Calculated properties

| formula | space group | theory | volume of the conventional unit cell (hexagonal axes) [Å³] | number of formula units Z |
|---|---|---|---|---|
| rhombohedral InAl4P5 | R3m | SCAN | 641.2 | 3 |